| compound | symmetry | theory | energy of mixing from NiIn2 and NiAl2 in the Fm-3m structure [meV/atom] |
|---|---|---|---|
| NiAlIn | F-43m | MS1 | 54.77 |